Simulation summary

## cubic Ca3Co4Ge4 [I-43m]
r2SCAN meta-GGA results
remark: metallic, and in good metals electrons carry most of the heat
B/G: 1.72
longitudinal wave velocity: 5.10 km/s
shear wave velocity: 2.92 km/s
Debye-averaged speed of sound: 3.24 km/s
Debye temp.: 372 K
minimum lattice thermal conductivity κ_min: 0.90 W/m·K

## orthorhombic Ca2ZrS4 [Pbam]
r2SCAN meta-GGA results
B/G: 1.94
longitudinal wave velocity: 5.83 km/s
shear wave velocity: 3.22 km/s
Debye-averaged speed of sound: 3.59 km/s
Debye temp.: 376 K
minimum lattice thermal conductivity κ_min: 0.85 W/m·K

## cubic ScZrRhPd [F-43m]
r2SCAN meta-GGA results
remark: metallic, and in good metals electrons carry most of the heat
B/G: 4.15
longitudinal wave velocity: 4.91 km/s
shear wave velocity: 2.10 km/s
Debye-averaged speed of sound: 2.37 km/s
Debye temp.: 271 K
minimum lattice thermal conductivity κ_min: 0.75 W/m·K

## orthorhombic ZrRhIn2 [Cmcm]
r2SCAN meta-GGA results
remark: metallic, and in good metals electrons carry most of the heat
B/G: 2.47
longitudinal wave velocity: 4.39 km/s
shear wave velocity: 2.25 km/s
Debye-averaged speed of sound: 2.52 km/s
Debye temp.: 276 K
minimum lattice thermal conductivity κ_min: 0.67 W/m·K

## monoclinic C6H3Cl2OTl [P21/c]
r2SCAN+rVV10 results
B/G: 2.57
longitudinal wave velocity: 2.51 km/s
shear wave velocity: 1.27 km/s
Debye-averaged speed of sound: 1.43 km/s
Debye temp.: 176 K
minimum lattice thermal conductivity κ_min: 0.48 W/m·K

## monoclinic La2Ir2Ga3 [C2/m]
r2SCAN meta-GGA results
remark: metallic, and in good metals electrons carry most of the heat
B/G: 2.99
longitudinal wave velocity: 3.94 km/s
shear wave velocity: 1.89 km/s
Debye-averaged speed of sound: 2.13 km/s
Debye temp.: 231 K
minimum lattice thermal conductivity κ_min: 0.57 W/m·K

## monoclinic Sr2Ru2BP2 [C2/m]
r2SCAN meta-GGA results
remark: metallic, and in good metals electrons carry most of the heat
B/G: 1.91
longitudinal wave velocity: 5.16 km/s
shear wave velocity: 2.86 km/s
Debye-averaged speed of sound: 3.19 km/s
Debye temp.: 353 K
minimum lattice thermal conductivity κ_min: 0.83 W/m·K

## monoclinic Ba3Mn2V4O14F2 [C2/m]
r2SCAN+U results
B/G: 1.90
longitudinal wave velocity: 4.67 km/s
shear wave velocity: 2.60 km/s
Debye-averaged speed of sound: 2.90 km/s
Debye temp.: 353 K
minimum lattice thermal conductivity κ_min: 0.92 W/m·K

## tetragonal LaPt2ZnGa [I-4m2]
r2SCAN meta-GGA results
remark: metallic, and in good metals electrons carry most of the heat
B/G: 7.80
longitudinal wave velocity: 3.55 km/s
shear wave velocity: 1.17 km/s
Debye-averaged speed of sound: 1.34 km/s
Debye temp.: 147 K
minimum lattice thermal conductivity κ_min: 0.45 W/m·K

## monoclinic TiFe2Pt8 [C2/m]
r2SCAN meta-GGA results
remark: metallic, and in good metals electrons carry most of the heat
B/G: 2.90
longitudinal wave velocity: 4.44 km/s
shear wave velocity: 2.16 km/s
Debye-averaged speed of sound: 2.42 km/s
Debye temp.: 294 K
minimum lattice thermal conductivity κ_min: 0.81 W/m·K

## poitevinite (CuSO4·H2O)
r2SCAN meta-GGA results
B/G: 1.81
longitudinal wave velocity: 4.94 km/s
shear wave velocity: 2.78 km/s
Debye-averaged speed of sound: 3.10 km/s
Debye temp.: 430 K
minimum lattice thermal conductivity κ_min: 1.3 W/m·K

## triclinic Al19CrO30 [P1]
r2SCAN+U results
B/G: 1.57
longitudinal wave velocity: 10.8 km/s
shear wave velocity: 6.32 km/s
Debye-averaged speed of sound: 7.01 km/s
Debye temp.: 1020 K
minimum lattice thermal conductivity κ_min: 3.1 W/m·K
experimental value: Al1.9Cr0.1O3 (alloy, α-corundum structure, R-3c): longitudinal speed of sound = 10.77 km/s (polycrystal), transverse speed of sound = 6.3 km/s (polycrystal)

## orthorhombic Nb6VAu [Cmmm]
r2SCAN meta-GGA results
remark: metallic, and in good metals electrons carry most of the heat
B/G: 3.68
longitudinal wave velocity: 4.99 km/s
shear wave velocity: 2.23 km/s
Debye-averaged speed of sound: 2.51 km/s
Debye temp.: 289 K
minimum lattice thermal conductivity κ_min: 0.79 W/m·K

## monoclinic CaLaCuFeO6 [Pc]
r2SCAN+U results
remark: metallic, and in good metals electrons carry most of the heat
B/G: 2.27
longitudinal wave velocity: 6.68 km/s
shear wave velocity: 3.52 km/s
Debye-averaged speed of sound: 3.93 km/s
Debye temp.: 524 K
minimum lattice thermal conductivity κ_min: 1.5 W/m·K

## Sc8CS3 [R-3m]
r2SCAN meta-GGA results
remark: metallic, and in good metals electrons carry most of the heat
B/G: 1.65
longitudinal wave velocity: 6.35 km/s
shear wave velocity: 3.68 km/s
Debye-averaged speed of sound: 4.08 km/s
Debye temp.: 447 K
minimum lattice thermal conductivity κ_min: 1.0 W/m·K

## orthorhombic CaYZn4 [Immm]
r2SCAN meta-GGA results
remark: metallic, and in good metals electrons carry most of the heat
B/G: 1.66
longitudinal wave velocity: 4.56 km/s
shear wave velocity: 2.63 km/s
Debye-averaged speed of sound: 2.92 km/s
Debye temp.: 318 K
minimum lattice thermal conductivity κ_min: 0.73 W/m·K